Calculated properties

Within r2SCAN meta-GGA, tetragonal TaMo3 (space group P4/mmm) is found to have a unit cell volume (4 atoms) of 64.56 Å³.